{"compound": "triclinic BiCuO(AsO4)", "space_group": "P-1, triclinic", "method": "r2SCAN meta-GGA", "magnetic moment [μB per atom]": 0.00}
{"compound": "orthorhombic BaNi5Sn2", "space_group": "Immm, orthorhombic", "method": "r2SCAN meta-GGA", "magnetic moment [μB per atom]": 0.04}
{"compound": "tetragonal NbV3Ru4", "space_group": "P4/mmm, tetragonal", "method": "r2SCAN meta-GGA", "magnetic moment [μB per atom]": 0.00}
{"compound": "tetragonal SrCuF4", "space_group": "I4/mcm, tetragonal", "method": "r2SCAN meta-GGA", "magnetic moment [μB per atom]": 0.00}